First-principles data

Compound & Symmetry & Case & Theory & Remark & Result \\
\hline
Ba$_2$CaPo$_3$ & P$\bar{3}$m1 & - & r²SCAN+rVV10 & - & avg. Bader vol. (Ba) 30.0 Å^3; avg. Bader vol. (Ca) 16.1 Å^3; avg. Bader vol. (Po) 57.9 Å^3 \\
amorphous InGaZnO (atomic ratio In:Ga:Zn:O = 14.3:14.3:14.3:57.1) & - & In-site La (LaIn), average over sites & HSE06 & this method failed its lab check; a learned potential made the glass; the carrier often lies away from the defect & trap level E$_t$ − E$_v$ (1+/0) 0.57 eV; trap depth E$_c$ − E$_t$ (1+/0) 2.12 eV \\